r2SCAN gives Rh3V12Si (Pmmm) an average volume per atom of 13 Å³ per atom.
r2SCAN gives LaMnSe3 (Pnma) a DOS-weighted average of E − EF over occupied Se 4p states of -2.94 eV.
r2SCAN gives La2PtGa2 (C2/m) a bulk modulus B0 of 66 GPa.
r2SCAN gives Cu6GeMoS8 (P63mc) a bandgap pressure coefficient αP of -12.9 meV/GPa, a calculated hydrostatic deformation potential of the gap (dE_g/dlnV) of 0.86 eV and a bulk modulus (K) of 66.6 GPa.
r2SCAN predicts that CaInAlS4 (Cmcm) has a conduction-band effective mass of 0.30 m0.
HSE06 gives ZrSc6Se8 (Fm-3m) a magnitude of the largest Zr magnetic moment within atomic spheres of 0.20 μ_B.
r2SCAN predicts that Hf2Ni21B6 (Fm-3m) has a D(EF) with spin-orbit interaction of 0.65 per eV per atom and an atomisation energy per atom including spin-orbit effects of 5.38 eV per atom.
LDA predicts that VCs2I3F (Immm) (+3% uniaxial strain along [010]) has a magnetic moment per atom of 0.4 μB per atom.